Computed values

Task: estimate the DFT-r2SCAN result for VBiO4 (No. 36).
Answer: magnetic moment per formula unit 0.00 μB

Q: What does DFT-HSE06 give for RuOsBaO6 (No. 149) (remark: doubtful)?
A: The magnetic moment per formula unit is 0.00 μB.

Task: estimate the DFT-HSE06 result for ZnCa2AsN (No. 123).
Answer: magnetic moment per formula unit 0.00 μB

Q: What does r²SCAN+rVV10 give for SnTiF8 (No. 65)?
A: The magnetic moment per formula unit is 0.00 μB.

Q: What does r²SCAN+U give for RhFeSr2O6 (No. 148)?
A: The magnetic moment per formula unit is 7.0 μB.

Task: estimate the r²SCAN+rVV10 result for Th2GeSiF16 (No. 6).
Answer: magnetic moment per formula unit 0.00 μB

Q: What does r²SCAN+rVV10 give for Pt2O5Se (No. 63)?
A: The magnetic moment per formula unit is 0.00 μB.

Q: What does r²SCAN+rVV10 give for Mn2S3O12 (No. 146)?
A: The magnetic moment per formula unit is 2.00 μB.